Computed values

When L12 Pd3Pb is calculated with BLYP, the unit cell volume is 75.89 Å³ and the number of atoms in the cell is 4.

When zirconium diantimonide (ZrSb2) [Pnma] is calculated with r²SCAN, the unit cell volume is 291.7 Å³, the number of formula units Z is 4 and the volume per atom is 24.31 Å³.

We ran TM on L10 NiPd and found that its cell volume V (2 atoms) is 25.40 Å³ and its volume per atom is 12.70 Å³.

We ran r²SCAN on ZrNb2 [Fd-3m] and found that its unit cell volume is 483.4 Å³ and its number of formula units Z is 8.